Calculated properties

formula, space group, functional, vF (rms) [10⁵ m/s], plasma frequency along the a axis [eV], plasma frequency ωp along b [eV], Drude plasma frequency for E ∥ c [eV]
Ti₃SiN, Cmcm, DFT (r2SCAN), 3.53, 4.75, 2.16, 2.79
Ir₃Ru, I4/mmm, DFT (r2SCAN), 7.83, 9.91, 9.91, 9.71
Ga₅Sb₂, R3̄m, DFT (r2SCAN), 10.17, 7.16, 7.16, 6.89